Computed values

At the r2SCAN+rVV10 level, BaCa$_5$Te$_6$ (C2/m, #12) shows a computed minimum direct energy gap of 2.52 eV and a computed electronic band gap E$_g$ with SOC included of 1.60 eV.